Q: What does SevenNet-l3i5 (machine-learned potential) give for hexagonal Sc3NiGa2Al3 (space group P-62m, no. 189) (remark: without LO-TO splitting)?
A: The highest phonon wavenumber at q = 0 (without LO–TO splitting) is 311 cm-1.

Q: What does r2SCAN+rVV10 give for NiSe6Br2 (space group P-1) (on the lattice of PdSe6Br2) (remark: without LO-TO splitting)?
A: The highest phonon wavenumber at q = 0 (without LO–TO splitting) is 315 cm-1.

Task: estimate the r2SCAN+U result for spinel ZnFeCrO4 (space group Imma, no. 74) (remark: without LO-TO splitting).
Answer: highest phonon wavenumber at q = 0 (without LO–TO splitting) 674 cm-1

Task: estimate the PET-MAD-S 1.6+D3(BJ) (machine-learned potential) result for triclinic ScSeCl7 (space group P1, no. 1) (remark: without LO-TO splitting).
Answer: highest phonon wavenumber at q = 0 (without LO–TO splitting) 430 cm-1

Q: What does HSE give for tetragonal TaW7 (space group P4/mmm, no. 123) (remark: without LO-TO splitting)?
A: The highest phonon wavenumber at q = 0 (without LO–TO splitting) is 225 cm-1.

Q: What does r²SCAN give for Cs2LiInI4 (space group P2/m) (remark: without LO-TO splitting)?
A: The highest phonon wavenumber at q = 0 (without LO–TO splitting) is 135 cm-1.

Task: estimate the r2SCAN+D3(BJ) result for tetragonal Rb2NbSeCl5 (space group I4mm, no. 107) (at 4 GPa) (remark: without LO-TO splitting).
Answer: highest phonon wavenumber at q = 0 (without LO–TO splitting) 364 cm-1

Q: What does PET-MAD-S 1.6 (machine-learned potential) give for orthorhombic Ba3Ga2Ge2 (space group Immm, no. 71) (remark: without LO-TO splitting)?
A: The highest phonon wavenumber at q = 0 (without LO–TO splitting) is 219 cm-1.

Task: estimate the CAM-B3LYP result for monoclinic KNa2TlBrCl3 (space group Pm, no. 6) (-1.5% biaxial strain in the (001) plane) (remark: without LO-TO splitting).
Answer: highest phonon wavenumber at q = 0 (without LO–TO splitting) 173 cm-1

Q: What does r²SCAN give for orthorhombic Mg3Ta2O8 (space group Cmce, no. 64) (remark: without LO-TO splitting)?
A: The highest phonon wavenumber at q = 0 (without LO–TO splitting) is 885 cm-1.

Task: estimate the HSE result for B11 TiAu (space group P4/nmm) (+0.8% uniaxial strain along [001]) (remark: without LO-TO splitting).
Answer: highest phonon wavenumber at q = 0 (without LO–TO splitting) 306 cm-1

Q: What does MACE-MPA-0 (machine-learned potential) give for Ag3As11 (space group Cm) (-2% biaxial strain in the (001) plane) (remark: without LO-TO splitting)?
A: The highest phonon wavenumber at q = 0 (without LO–TO splitting) is 239 cm-1.